{"formula": "Li4ZnAl", "sg": "P3m1", "xc": "PET-MAD, harmonic (on a structure that the potential relaxed and DFT didn't)", "lowest Γ-point optical phonon frequency from a machine-learned potential (negative if imaginary) [cm^-1]": 125, "highest zone-centre mode wavenumber from an ML force field neglecting LO/TO splitting [cm^-1]": 393, "lowest phonon frequency at cell-doubling wavevectors from a machine-learning potential (negative if imaginary) [cm^-1]": 59, "largest imaginary phonon frequency from a machine-learning potential (given as negative, 0 if none) [cm^-1]": 0, "highest phonon frequency from a machine-learned interatomic potential [cm^-1]": 404, "MLIP-predicted mean phonon wavenumber [cm^-1]": 247}
{"formula": "GdH₆Ir", "sg": "F4̄3m, no. 216", "case": "element: H", "xc": "a learned potential, harmonic, on a structure that the potential relaxed and DFT didn't", "lowest Γ-point optical phonon frequency from a machine-learned potential (negative if imaginary) [cm^-1]": 140, "highest zone-centre mode wavenumber from an ML force field neglecting LO/TO splitting [cm^-1]": 2096, "lowest phonon frequency at cell-doubling wavevectors from a machine-learning potential (negative if imaginary) [cm^-1]": 50, "largest imaginary phonon frequency from a machine-learning potential (given as negative, 0 if none) [cm^-1]": 0, "highest phonon frequency from a machine-learned interatomic potential [cm^-1]": 2109, "MLIP-predicted mean phonon wavenumber [cm^-1]": 921}
{"formula": "AgCuN₂Ti₆", "sg": "Pmmn, no. 59", "xc": "PET-MAD, harmonic (on a structure that the potential relaxed and DFT didn't)", "lowest Γ-point optical phonon frequency from a machine-learned potential (negative if imaginary) [cm^-1]": 71, "highest zone-centre mode wavenumber from an ML force field neglecting LO/TO splitting [cm^-1]": 599, "lowest phonon frequency at cell-doubling wavevectors from a machine-learning potential (negative if imaginary) [cm^-1]": 43, "largest imaginary phonon frequency from a machine-learning potential (given as negative, 0 if none) [cm^-1]": 0, "highest phonon frequency from a machine-learned interatomic potential [cm^-1]": 599, "MLIP-predicted mean phonon wavenumber [cm^-1]": 275}